Calculated properties

## L12 Fe3Pt (Pm-3m)
OFR2 results
unit-cell volume: 50.44 Å³
number of formula units Z: 1

## orthorhombic Ba2CuO3 (No. 71)
MACE-MPA-0 (machine-learned potential) results
unit-cell volume (12 atoms): 210.2 Å³

## orthorhombic Y3Ru2Al9 (No. 71)
r2SCAN meta-GGA results
unit-cell volume: 511.0 Å³
number of atoms in the cell: 28
volume per atom: 18.25 Å³

## Cd4ZnS5 (R3m)
HSE06+D3 results
unit-cell volume (hexagonal axes, 30 atoms): 702.6 Å³
volume per atom: 23.42 Å³

## hexagonal trichloroborane (No. 176)
optB86b-vdW results
unit-cell volume (8 atoms): 201.1 Å³

## tetragonal BeMg3Te4 (No. 115)
SevenNet-0 (machine-learned potential) results
unit-cell volume (Z = 1): 250.2 Å³
volume per atom: 31.27 Å³

## Mg2OS (Pmmn)
PET-OMat-S (machine-learned potential) results
unit-cell volume: 113.3 Å³
number of atoms in the cell: 8
volume per atom: 14.16 Å³

## hexagonal YVSe4 (No. 187)
PBE+D3(BJ) results
unit-cell volume (6 atoms): 136.9 Å³

## trigonal NbPtSSe3 (No. 156)
PBE+D3(BJ) results
unit-cell volume: 122.7 Å³
number of formula units Z: 1

## rhombohedral CuCNSe (No. 160)
HSE06 hybrid DFT results
unit-cell volume (hexagonal axes): 246.1 Å³
number of atoms in the cell: 12

## L10 NiCu (P4/mmm)
MACE-MPA-0 (machine-learned potential) results
unit-cell volume (Z = 1): 22.93 Å³

## tetragonal ScCdAg2 (No. 99)
r2SCAN meta-GGA results
unit-cell volume: 77.40 Å³
number of formula units Z: 1

## ZrNbSb (I4/mmm)
DFT (PBEsol) results
unit-cell volume: 247.0 Å³
number of formula units Z: 4

## hexagonal Zr6FeGa2 (No. 189)
r2SCAN meta-GGA results
unit-cell volume: 179.0 Å³
number of atoms in the cell: 9

## Hf5C2Ge2Sn (R3m)
DFT (PBEsol) results
unit-cell volume (hexagonal axes, 30 atoms): 596.2 Å³
volume per atom: 19.87 Å³

## cubic Sr3ZnN (No. 221)
r2SCAN+rVV10 results
unit-cell volume: 142.0 Å³
number of atoms in the cell: 5
volume per atom: 28.40 Å³

## orthorhombic HfMoCo2Si2 (No. 31)
DFT (PBE) results
unit-cell volume (12 atoms): 161.5 Å³
volume per atom: 13.46 Å³

## BaMgF2Cl2 (Cm)
DFT (PBE) results
unit-cell volume (Z = 4): 527.5 Å³

## Au5Ni (P4/mmm)
r2SCAN meta-GGA results
unit-cell volume (6 atoms): 97.95 Å³

## FeCo4 (I4/m)
r2SCAN meta-GGA results
unit-cell volume: 110.1 Å³
number of formula units Z: 2
volume per atom: 11.01 Å³

## La6IrP2S3 (C2/m)
r2SCAN+rVV10 results
unit-cell volume: 633.4 Å³
number of formula units Z: 2
volume per atom: 26.39 Å³

## antiperovskite tetracobalt nitride
PET-OMat-S (machine-learned potential) results
unit-cell volume (5 atoms): 51.44 Å³
volume per atom: 10.29 Å³

## cubic ZnAg (No. 227)
HSE12 results
unit-cell volume (32 atoms): 520.4 Å³

## tetragonal KNaLi2S2 (No. 99)
r2SCAN meta-GGA results
unit-cell volume: 118.6 Å³
number of formula units Z: 1